HSE predicts that MnSbSe2Br(010) surface (Pnma) (7.9 Å film) (remark: not the ground state) has a surface ionization potential (IP) of 6.07 eV.
SOGGA gives CdZn2S3(010) surface (Cc) (17.6 Å film) a surface ionization potential (IP) of 5.86 eV.
r²SCAN gives SrMg2O3(001) surface (Immm) (outermost layer Mg, subsurface O, from the bulk band edges) a surface ionization potential (IP) of 4.62 eV.
HSE predicts that MgZn7O8(001) surface (Cm) (outermost layer MgZnO2, subsurface Zn2O2, from the bulk band edges) has a surface ionization potential (IP) of 6.48 eV.